Calculations on Zn4CoFe2GaSn4N12 [C2] with r2SCAN meta-GGA yield a formation energy of -0.06 eV atom⁻¹. With r2SCAN meta-GGA, we obtain for InGeSbO6 [P4_2nm, #102] a largest longitudinal piezoelectric stress constant of 0.11 C m⁻², a highest longitudinal piezoelectric charge constant d of 0.6 pC/N, a highest shear-mode piezoelectric charge coefficient of 1.4 pC/N, an absolute value of the hydrostatic piezoelectric charge coefficient of 0.1 pC/N, a maximum longitudinal piezoelectric voltage coefficient of 5.0 mV m/N and a largest electromechanical coupling k_t² of 0.0 %. Calculations on the Ti-Nb-Zn compound TiNb2Zn [P4mm, #99] with r2SCAN meta-GGA yield a formation energy of -0.07 eV atom⁻¹. Calculations on P-4m2 InGaAs2(001) [zincblende (100)] on F-43m CuI(100), fit 2 with HSE06 hybrid DFT (remark: not checked against measurements) yield a valence-band offset (InGaAs2 minus CuI) of -0.35 eV and a conduction-band offset (InGaAs2 minus CuI) of -2.31 eV. Calculations on MgFe2O4 [Imma] with r2SCAN, with HSE06's ε∞ yield a static relative permittivity of 16.2. Experiment gives MgFe2O4 (Fd-3m) a static permittivity of 9.66 (ceramic, at 6.6 cm wavelength, sintered 1200 C, quenched). Calculations on R-3m Cs2O(0001) on Fd-3m Ge(111) with r2SCAN+rVV10 yield a work of interfacial separation of 0.712 J m⁻², a shortest interfacial contact distance of 3.85 angstrom and a potential step due to the interface dipole of -2.99 eV. With rVV10, we obtain for an As-for-P substitution (AsP) (3-fold site) in rhodium nickel phosphide (RhNiP) [P31m, #157] (1 of 9 replaced) (remark: doubtful: it includes the strain energy of another functional's geometry) a ΔE_sub of 0.70 eV. With r2SCAN+U, we obtain for Na2UF6 [Immm] a distance to the convex hull of 12 meV per atom and a density of 5.30 g/cc. When it is measured, the density is 5.06 g/cm³ (γ, orthorhombic, X-ray diffraction). With r2SCAN meta-GGA, we obtain for AcTiAsO2 [Cmcm, #63] a mean phonon frequency of 245 1/cm, a Debye temperature ΘD based on the mean phonon frequency ⟨ω⟩ of 470 K, a widest gap in the phonon density of states of 50 1/cm, a ZPVE of 45.6 meV per atom and an isochoric specific heat capacity (298 K) of 0.284 J/g·K. With HSE06 hybrid DFT, we obtain for the Mo-Ir-Al compound MoIr2Al [P4/mmm, #123] (lattice parameters set to MoNi2Al values) a lowest optical phonon frequency at Γ (imaginary shown as negative) of 143.0 1/cm. Calculations on barium zirconium oxide (Ba2Zr6O13) [C2/m, #12] with r2SCAN meta-GGA yield a wavelength of the dip in R(λ) of 590 nm and a reflectivity at the bottom of the spectral dip of 11 %. With EAM (force field), we obtain for the W-Ta-Mo compound W5Ta3Mo [Imm2, #44] a GH of 115.9 GPa, an E_Hill of 302.3 GPa, a highest zone-center phonon frequency of the computed cell of 216.7 1/cm, an energy of mixing ΔE_mix (reference states: W5Mo4 and W5Ta4, both in space group I4/mmm) of -13.47 meV per atom, a Voigt-Reuss-Hill Poisson ratio ν_VRH of 0.305 and a polycrystalline longitudinal sound velocity of 4.856 km/s. With TPSS, we obtain for In2GaBNP3 [P1] (remark: doubtful: it includes the strain energy of another functional's geometry) a formation energy of -0.12 eV atom⁻¹. Calculations on SrMg2As2(0001) (P-3m1) covered by TlCl(110) (Pm-3m) with r2SCAN+rVV10 with HSE06 band edges yield a valence-band offset (TlCl minus SrMg2As2) of -1.98 eV and a conduction-band offset (TlCl minus SrMg2As2) of -1.58 eV. Calculations on a Li-for-Cd substitution (LiCd) in wurtzite cadmium(II) sulfide with r2SCAN+rVV10 with HSE06 band edges (remark: further charges may be stable) yield a (+/-) level relative to the valence band maximum of 0.23 eV and a (+/-) level's depth below the conduction band minimum of 2.00 eV. Calculations on the Pd-Pt-Ga compound Pd5Pt6Ga [Immm, #71] with r2SCAN meta-GGA yield a formation energy of -0.18 eV atom⁻¹.